According to DFT (PBEsol), InBPAs (Pmm2) has a frequency of the lowest Γ-point optical mode (negative values denote imaginary frequencies) of 73.52 cm-1.
At the DFT-LDA level, A15 Ti3Au shows a frequency of the lowest Γ-point optical mode (negative values denote imaginary frequencies) of 108.3 cm-1.
At the DFT (PBEsol) level, Ga2Al2PAs3 (Fmm2) (+1.5% (001) biaxial strain) shows a frequency of the lowest Γ-point optical mode (negative values denote imaginary frequencies) of 87.88 cm-1.
At the SevenNet-l3i5+D3(BJ) (machine-learned potential) level, RbAuH2S2 (Pm) (remark: doubtful: it relaxed to a cell whose proportions differ from the given one's by over 8%) shows a frequency of the lowest Γ-point optical mode (negative values denote imaginary frequencies) of 36.69 cm-1.
According to r²SCAN+D3(BJ), MgGeP2O8 (C2/m) (-1% uniaxial strain parallel to [001]) has a frequency of the lowest Γ-point optical mode (negative values denote imaginary frequencies) of 176.2 cm-1, a relative permittivity εr (electronic contribution, averaged over directions) of 2.931 and a long-wavelength refractive index n∞ averaged over polarisation directions of 1.712.
At the DFT (PBEsol) level, cupric oxide (P4_2/mmc) shows a frequency of the lowest Γ-point optical mode (negative values denote imaginary frequencies) of 175.9 cm-1.
At the DFT (PBEsol) level, Ti3ZnAl2 (Cmmm) shows a frequency of the lowest Γ-point optical mode (negative values denote imaginary frequencies) of 160.8 cm-1, an e-ph coupling constant of 0.400 and a 300 K electron mean free path of 4.435 nm.
At the HSE06 hybrid DFT level, CaZr2Pt2 (I4/mmm) shows a frequency of the lowest Γ-point optical mode (negative values denote imaginary frequencies) of 106.1 cm-1.
At the r2SCAN meta-GGA level, iron diarsenide (I4/mcm) shows a frequency of the lowest Γ-point optical mode (negative values denote imaginary frequencies) of 110.9 cm-1.
At the DFT (PBEsol) level, In2Al2N3Sb (Cm) shows a frequency of the lowest Γ-point optical mode (negative values denote imaginary frequencies) of 73.85 cm-1.
According to PET-MAD-S 1.6 (machine-learned potential), Ta3Nb3As3Sb2P (C2) (under 2 GPa) has a frequency of the lowest Γ-point optical mode (negative values denote imaginary frequencies) of 83.68 cm-1.
At the MACE-MPA-0 (machine-learned potential) level, PbMg3TeSSe2 (Cm) shows a frequency of the lowest Γ-point optical mode (negative values denote imaginary frequencies) of 51.42 cm-1.